formula	symmetry	case	experimental value	method	remark	result
monoclinic Ag2MnBr5	Cm, No. 8	-	-	r2SCAN+U+rVV10	-	energy above the hull (EAH) 74 meV per atom; electronic DOS g(E_F) 0.45 per eV per atom; unrenormalised electronic heat capacity coefficient 8.48 mJ/(mol K²); volumetric mass density 4.98 g/cm3
hexagonal MgCu3Zn3	P6_3/m, No. 176	-	-	r²SCAN	-	energy above the hull (EAH) 66 meV per atom; cohesion energy 2.63 eV atom⁻¹; electronic DOS g(E_F) 0.27 per eV per atom; unrenormalised electronic heat capacity coefficient 4.41 mJ/(mol K²); volumetric mass density 7.33 g/cm3
Co6AgRu2Al6	Fmmm	-	-	PBEsol+DMFT	-	electronic heat capacity coefficient 134.82 mJ/(mol K²)
MoP	P-6m2	-	-	PET-OMAD-S (machine-learned potential)	-	standard entropy at 298.15 K 42.00 J/(mol K)
tetragonal PdAgAu	I4mm, No. 107	-	-	r²SCAN	-	energy above the hull (EAH) 22 meV per atom; cohesion energy 3.56 eV atom⁻¹; electronic DOS g(E_F) 0.36 per eV per atom; unrenormalised electronic heat capacity coefficient 2.58 mJ/(mol K²); volumetric mass density 13.81 g/cm3; formation enthalpy with spin-orbit coupling -0.099 eV atom⁻¹
amorphous Si0.57Ca0.22Al0.21O1.198N0.318	-	-	-	r2SCAN+rVV10	a learned potential made the glass	lattice vibrational entropy at room temperature 1.76 k_B per atom; zero-point energy 94.9 meV per atom
orthorhombic Ta2Ni	Fmmm, No. 69	-	-	PBEsol+DMFT	-	electronic heat capacity coefficient 6.987 mJ/(mol K²)
orthorhombic TiAuAl	Cmcm, No. 63	-	-	PBEsol+DMFT	-	electronic heat capacity coefficient 12.897 mJ/(mol K²)
CdBe4Te5	I-4m2	-	-	r2SCAN+rVV10	-	S_vib at 50 K 44 J/(mol K); S_vib at 100 K 115 J/(mol K); S_vib at 200 K 225 J/(mol K); S_vib at 298 K 306 J/(mol K); S_vib at 600 K 466 J/(mol K); S_vib at 1000 K 591 J/(mol K)
hexagonal Zr2CP	P6_3/mmc, No. 194	-	-	r²SCAN	-	energy above the hull (EAH) 38 meV per atom; cohesion energy 6.84 eV atom⁻¹; electronic DOS g(E_F) 0.42 per eV per atom; unrenormalised electronic heat capacity coefficient 3.96 mJ/(mol K²); volumetric mass density 5.91 g/cm3
orthorhombic Sc2AlGe2	Immm, No. 71	-	-	r²SCAN	-	energy above the hull (EAH) 24 meV per atom; cohesion energy 4.60 eV atom⁻¹; electronic DOS g(E_F) 0.47 per eV per atom; unrenormalised electronic heat capacity coefficient 5.60 mJ/(mol K²); volumetric mass density 4.72 g/cm3
Cu2Sb with Sn on 4 of 8 Sb sites	-	-	-	r²SCAN	-	relative formation volume ΔV_f/V_elements -9.01 %; formation enthalpy 0.0129 eV/atom; signed distance to the convex hull of competing phases (negative if stable) 0.030 eV/atom
Ti3Co2Au3	P-62m	at 2 GPa	-	PBEsol+DMFT	-	electronic heat capacity coefficient 19.904 mJ/(mol K²)
(1 1 0)-oriented tetragonal ScTiO surface	P4/nmm, No. 129	film thickness 8.9 Å	-	PBEsol+DMFT	-	electronic heat capacity coefficient 7.782 mJ/(mol K²)
tetragonal YBi2O4Te	P4/mmm, No. 123	-	-	r²SCAN	-	energy above the hull (EAH) 6 meV per atom; cohesion energy 4.72 eV atom⁻¹; electronic DOS g(E_F) 0.13 per eV per atom; unrenormalised electronic heat capacity coefficient 2.40 mJ/(mol K²); volumetric mass density 7.69 g/cm3; formation enthalpy with spin-orbit coupling -1.829 eV atom⁻¹
ZnCo3Al2	P4/mmm	-	-	PBEsol+DMFT	-	electronic heat capacity coefficient 6.642 mJ/(mol K²)
Ti4C2BiS	P-6m2	-	-	r²SCAN	-	energy above the hull (EAH) 35 meV per atom; cohesion energy 5.91 eV atom⁻¹; electronic DOS g(E_F) 0.45 per eV per atom; unrenormalised electronic heat capacity coefficient 8.56 mJ/(mol K²); volumetric mass density 6.69 g/cm3; formation enthalpy with spin-orbit coupling -1.005 eV atom⁻¹
orthorhombic Ca2CuAu	Amm2, No. 38	-	-	r²SCAN	-	energy above the hull (EAH) 20 meV per atom; cohesion energy 3.36 eV atom⁻¹; electronic DOS g(E_F) 0.55 per eV per atom; unrenormalised electronic heat capacity coefficient 5.16 mJ/(mol K²); volumetric mass density 5.78 g/cm3; formation enthalpy with spin-orbit coupling -0.502 eV atom⁻¹
orthorhombic La5Ir2Au2	Cmce, No. 64	-	-	r²SCAN	-	energy above the hull (EAH) 39 meV per atom; cohesion energy 5.33 eV atom⁻¹; electronic DOS g(E_F) 0.97 per eV per atom; unrenormalised electronic heat capacity coefficient 20.61 mJ/(mol K²); volumetric mass density 9.95 g/cm3; formation enthalpy with spin-orbit coupling -0.797 eV atom⁻¹
monoclinic Mg2Ge2AsP3	C2, No. 5	-	-	PBEsol	-	average linear thermal expansion coefficient at room temperature 3.150 10⁻⁶/K; Gruneisen gamma at room temperature 0.377; molar heat capacity at constant pressure and 300 K 177.28 J/(mol K); standard entropy at 298.15 K 224.80 J/(mol K)
monoclinic Ba2SrAl2As4	C2/m, No. 12	-	-	r2SCAN+rVV10	-	S_vib at 50 K 45.0 J/(mol K); S_vib at 100 K 126.9 J/(mol K); S_vib at 200 K 250.2 J/(mol K); S_vib at 298 K 332.1 J/(mol K); S_vib at 600 K 484.2 J/(mol K); S_vib at 1000 K 598.5 J/(mol K)
defect chalcopyrite zinc gallium sulfide (ZnGa2S4)	-	-	ZnGa2S4 (phase not stated): heat capacity 164.6 J/(mol K) (300 K, smoothed values)	first-order quasi-harmonic phonons in HSE06 (with r2SCAN's k-mesh correction)	-	HSE06 bulk modulus (Reuss average) at room temperature 46.2 GPa; HSE06 average coefficient of linear thermal expansion between 300 and 1000 K 8.7 10⁻⁶/K; mean linear thermal expansivity α_V/3 at room temperature from HSE06 7.8 10⁻⁶/K; mode-averaged Gruneisen parameter ⟨γ⟩ from HSE06 at room temperature 0.64; specific heat at constant pressure at room temperature calculated with HSE06 156.1 J/(mol K); HSE06-calculated thermal pressure slope α_V·K_T at room temperature 1.10 MPa/K
monoclinic V8CrFe3	C2/m, No. 12	-	-	PBEsol+DMFT	-	electronic heat capacity coefficient 41.10 mJ/(mol K²)
rhombohedral InSnTe	R-3m, No. 166	-	-	r2SCAN+rVV10	-	constant-volume heat capacity (Cv, 50 K) 37.5 J/(mol K); constant-volume heat capacity (Cv, 100 K) 58.8 J/(mol K); constant-volume heat capacity (Cv, 200 K) 69.9 J/(mol K); constant-volume heat capacity (Cv, 298 K) 72.6 J/(mol K); constant-volume heat capacity (Cv, 600 K) 74.4 J/(mol K); constant-volume heat capacity (Cv, 1000 K) 74.7 J/(mol K)